LuYO₄ [No. 8], (010) slab, 3.6 Å film; HSE; surface ionization potential 5.65 eV
FeVO₄-II, (010) slab, terminated by a half layer of Fe over 2 O, from the bulk band edges; HSE; surface ionization potential 9.19 eV
ordered Sr₀.₅Ca₀.₅F₂ [No. 166], (011̄5) slab, terminated by F over Ca, from the bulk band edges; r²SCAN; surface ionization potential 7.74 eV
wolframite-type GaTaO₄, (111) slab, terminated by O over O and O, from the bulk band edges; HSE; surface ionization potential 8.71 eV
InGeS3, sheet; DFT-LDA; ionization potential 5.62 eV
Ca₂SnS₄ [No. 55], (100) slab, 10.6 Å film; r2SCAN+D3(BJ); surface ionization potential 5.58 eV
CaLaAlO₄ [No. 107], (110) slab; r²SCAN; surface ionization potential 5.72 eV
ordered Hf₀.₇₅Zr₀.₂₅O₂ [No. 2], (102) slab, terminated by 4 O over 2 O, from the bulk band edges; r²SCAN; surface ionization potential 6.26 eV
Cd₂Ge₂As₃P [No. 5], (111̄) slab, terminated by P over CdGe, from the bulk band edges; HSE; surface ionization potential 5.19 eV
LiLa2ReO6 [P21/c], (001) surface, ending in 2 O over LiRe, from the bulk band edges; HSE; surface ionization potential 6.20 eV
Na4Ga3Ge3O12Br [P-43n], (211) surface, ending in O (out of NaGaGeO2) over half a plane of Na, half a plane of O and GaGe, from the bulk band edges; r²SCAN; surface ionization potential 7.83 eV
β-FeP₄ [No. 15], (010) slab, terminated by FeP₂ over 2 P, from the bulk band edges; r²SCAN; surface ionization potential 5.33 eV
ε-Bi₂O₃ [No. 56], (110) slab, terminated by BiO over BiO and 2 O, from the bulk band edges; r²SCAN; surface ionization potential 5.29 eV
KScSe₂ [No. 164], (101̄0) slab, 13.6 Å film; r²SCAN; surface ionization potential 5.21 eV
dittmarite-type KH₂MnPO₅, (100) slab, 11.3 Å film; LDA+U (remark: not the ground state); surface ionization potential 5.36 eV
BaAl2O4 [P212121], (010) surface, ending in Ba2O2 over 2 Al, from the bulk band edges; r²SCAN; surface ionization potential 5.21 eV
cubic Sr2Si [Fm-3m], (331) surface, ending in Sr over Si, from the bulk band edges; r²SCAN; surface ionization potential 2.93 eV
Bi₂Sb₂S₃Se₃, phosphorus substitutional on antimony (6-fold site) in a sheet, 1 in 12; GGA-PBEsol (remark: doubtful); ionization potential 5.50 eV
CuIn₃P₂S₂ [No. 115], (114) slab, terminated by CuIn₃P₂S₂ over CuIn₃P₂S₂, from the bulk band edges; r²SCAN; surface ionization potential 4.89 eV
C₁₄H₁₄CoN₂O₈ [No. 2], (001) slab, terminated by a half layer of O over H and Co, from the bulk band edges; r2SCAN+rVV10; surface ionization potential 4.56 eV
Li₂SnTeO₆ [No. 34], (010) slab, terminated by O over 2 O, from the bulk band edges; r²SCAN; surface ionization potential 8.09 eV
Li₅TaO₅ [No. 12], (010) slab, terminated by Li₅TaO₅ over Li₅TaO₅, from the bulk band edges; r²SCAN; surface ionization potential 5.80 eV
CuInSTe [No. 9], (010) slab, 12.4 Å film; HSE03; surface ionization potential 5.41 eV
Be₂Si₂As₃P [No. 5], (111̄) slab, terminated by BeSiAsP over SiAs, from the bulk band edges; HSE; surface ionization potential 5.69 eV